DFT (r2SCAN) gives Pr$_2$BiO$_2$ (praseodymium bismuth oxide) (I4/mmm, No. 139) a unit cell volume (10 atoms) of 223.8 Å³ and a volume per atom of 22.38 Å³. DFT (r2SCAN) predicts that LuScZnIn (I4/mmm) has a unit cell volume of 343.4 Å³ and a number of atoms in the cell of 16. SCAN predicts that Sc$_2$GeTe (R$\bar{3}$m, No. 166) has a cell volume V (hexagonal axes) of 279.3 Å³, a number of atoms in the cell of 12 and a volume per atom of 23.28 Å³. PET-OMat-S (machine-learned potential) predicts that Cd$_8$S$_3$Se$_4$Te (P4/mmm, No. 123) has a unit cell volume of 374.9 Å³, a number of atoms in the cell of 16 and a volume per atom of 23.43 Å³. DFT (r2SCAN) gives the Mg-Pd-Zn compound Mg$_4$PdZn$_2$ (R$\bar{3}$m, No. 166) a unit-cell volume (hexagonal axes, 21 atoms) of 387.8 Å³. MS2 gives TaRuAs (tantalum ruthenium arsenide) (F$\bar{4}$3m, No. 216) a volume of the conventional unit cell (Z = 4) of 205.9 Å³ and a volume per atom of 17.16 Å³. DFT (PBEsol) gives the Mg-Ta-Ru compound MgTaRu$_2$ (Fm$\bar{3}$m, No. 225) a cell volume (Z = 4) of 237.5 Å³. AM05 gives Au$_2$La$_2$SbP (P3m1, No. 156) a unit cell volume of 143.3 Å³, a number of formula units Z of 1 and a volume per atom of 23.88 Å³. r²SCAN+rVV10 predicts that NaEuCl$_3$ (sodium europium chloride) (R3c, No. 161) has a cell volume V (hexagonal axes) of 825.3 Å³ and a number of formula units Z of 6. GFN1-xTB (tight binding) predicts that GeSn$_6$C (R3m, No. 160) has a unit cell volume (hexagonal axes, Z = 3) of 675.4 Å³. DFT (r2SCAN) gives HfPdNiAl (P-6m2) a volume of the conventional unit cell of 124.4 Å³ and a number of formula units Z of 2. DFT (r2SCAN) gives Gd$_3$CdAlS$_7$ (gadolinium cadmium aluminum sulfide) (P6$_3$, No. 173) a conventional cell volume of 521.5 Å³ and a number of atoms in the cell of 24. DFT (r2SCAN) gives the Ca-Ag-Au compound Ca$_4$Ag$_2$Au$_5$ (P2/m, No. 10) a volume of the unit cell of 256.2 Å³ and a number of formula units Z of 1. DFT-LDA predicts that Na5F4Br (I4/m) has a unit cell volume (Z = 2) of 286.6 Å³. DFT (r2SCAN) gives the Fe-Co-Al compound Fe$_2$Co$_3$Al$_5$ (R$\bar{3}$m, No. 166) a cell volume (hexagonal axes, 30 atoms) of 342.0 Å³ and a volume per atom of 11.40 Å³. MACE-MPA-0 (machine-learned potential) predicts that Pr$_2$CuO$_4$ (praseodymium cuprate) (I4/mmm, No. 139) has a unit cell volume of 199.5 Å³ and a number of atoms in the cell of 14.